DFT results

MnHg₃Te₄ [P4̄3m]
functional: r²SCAN+rVV10
field gradient Vzz (Mn): 0.055 ×10²¹ V/m²
field gradient's asymmetry (Mn): 0.00
quadrupole coupling size (Mn): 0.438 MHz
highest NQR line (Mn): 0.131 MHz
field gradient Vzz (Te): -14.5 ×10²¹ V/m²
field gradient's asymmetry (Te): 0.01